DFT (PBEsol) predicts that TiZr2NbSi4 in Pmm2 has a conventional cell volume of 131.7 Å³ and a number of formula units Z of 1.